First-principles data

antiperovskite Cr3GaN [Pm-3m]
functional: DFT (PBEsol)
cell volume: 53.85 Å³
number of formula units Z: 1
volume per atom: 10.77 Å³

AlSnN₂Br [I4̄m2]
functional: DFT (PBEsol)
volume of the conventional unit cell: 154.8 Å³
number of atoms in the cell: 10
volume per atom: 15.48 Å³

MnTiSe₄ [P2/m]
functional: r2SCAN+rVV10
cell volume (Z = 1): 129.8 Å³

cubic KCdF₃ [Pm3̄m]
functional: DFT (r2SCAN)
volume of the unit cell: 85.12 Å³
number of atoms in the cell: 5

NbMoN₂ [Pmm2]
functional: MACE-MPA-0 (machine-learned potential)
unit cell volume (4 atoms): 41.86 Å³
volume per atom: 10.47 Å³

Zr₆NiSb₂ [P6̄2m]
functional: DFT (r2SCAN)
unit-cell volume: 192.2 Å³
number of formula units Z: 1

Y₄AuHg [P4/mmm]
functional: SCAN+rVV10
volume of the conventional unit cell (6 atoms): 162.9 Å³

Zn₃Si₂GeN₆ [C2/m]
functional: DFT (PBEsol)
unit cell volume (Z = 2): 213.1 Å³

C₂SiN₄ [Imma]
functional: MACE-MPA-0 (machine-learned potential)
remark: doubtful: it relaxed to a cell whose proportions differ from the given one's by over 8%
unit cell volume (28 atoms): 228.7 Å³

BaAg5In7 [Imm2]
functional: DFT (r2SCAN)
volume of the unit cell: 591.2 Å³
number of formula units Z: 2

CsRb₂K₂LiBi₂ [R3̄m]
functional: mBEEF
unit cell volume (hexagonal axes): 1040 Å³
number of atoms in the cell: 24

ZrSn₃Se₅Te₃ [P3m1]
functional: DFT-LDA
unit cell volume: 323.5 Å³
number of formula units Z: 1